largely disordered Cu3La on HfSiO4, interfacial oxygen 7 nm⁻² | DFT-r2SCAN (remark: a learned potential made the glass; this method failed its lab check) | gate electrode EWF: 3.880 eV
tetragonal hydrogen (H) (space group I4/mmm), at a pressure of 1 GPa | DFT (LDA) | lowest zone-center optical phonon frequency (negative if imaginary): 244.0 cm-1
tantalum dihydride (TaH2), slab model of the (111) surface, approximately 10 Å thick | DFT-r2SCAN | work function: 4.07 eV
triclinic C18H16Cl2N4Pd (space group P-1), at a pressure of 2 GPa | r2SCAN+D3(BJ) | calculated bandgap: 2.80 eV